DFT results

* Ru2IrCo2 intermetallic in No. 8: HSE total magnetic moment per atom 1.16 μ_B/atom